Calculations on trigonal MgInSiSe3 (P-31m, trigonal) with r²SCAN+rVV10 yield a unit-cell volume of 309.8 Å³ and a number of atoms in the cell of 12.
Calculations on Mg3HfZr2N6 (C2/m) with PBEsol yield a unit cell volume of 270.0 Å³, a number of atoms in the cell of 24 and a volume per atom of 11.25 Å³.
With r2SCAN, we obtain for triclinic BaIn(BF4)F2 (P1, triclinic) a unit cell volume of 144.3 Å³ and a number of formula units Z of 1.
Calculations on spinel magnesium indium oxide (Fd-3m, cubic) with PBEsol yield a volume of the conventional unit cell of 717.7 Å³ and a number of atoms in the cell of 56.
With r2SCAN, we obtain for Na8Bi3Nb5O24 (R3) a cell volume (hexagonal axes) of 1609 Å³ and a number of formula units Z of 3.
With r2SCAN, we obtain for orthorhombic ZrRuAl (Cmcm, orthorhombic) a unit-cell volume of 205.7 Å³ and a number of formula units Z of 4.
With PET-MAD-S 1.6 (machine-learned potential), we obtain for tetragonal MgZn4S5 (I-4m2, tetragonal) a unit cell volume of 403.2 Å³ and a number of formula units Z of 2.
With r2SCAN, we obtain for orthorhombic BaSr2CaS4 (Cmmm, orthorhombic) a unit cell volume of 444.6 Å³ and a number of formula units Z of 2.
With PBEsol, we obtain for La4P2S3 (P-6m2) a cell volume (Z = 1) of 255.6 Å³.
Calculations on Sc2Mn3Ru (P63/mmc) with PBEsol yield a volume of the unit cell (Z = 2) of 168.5 Å³.
Calculations on BaCoSi2O6 (P-421m) with r²SCAN+U yield a volume of the conventional unit cell (40 atoms) of 569.2 Å³.
With HSE06, we obtain for tetragonal HfTiInAl (P4mm, tetragonal) a unit cell volume of 75.08 Å³ and a number of formula units Z of 1.
Calculations on hexagonal ZrAuGa (P-6m2, hexagonal) with PBEsol yield a unit cell volume of 108.4 Å³ and a number of atoms in the cell of 6.
Calculations on rhombohedral Ru2Co2NiAl5 (R-3m, rhombohedral) with PBEsol yield a unit cell volume (hexagonal axes, 30 atoms) of 363.7 Å³.
Calculations on orthorhombic W3GePb5 (Fmm2, orthorhombic) with PBE yield a cell volume V of 793.9 Å³ and a number of formula units Z of 4.
With r2SCAN, we obtain for Zn2SiO4 (I-42d) a unit cell volume of 316.8 Å³, a number of formula units Z of 4 and a volume per atom of 11.31 Å³.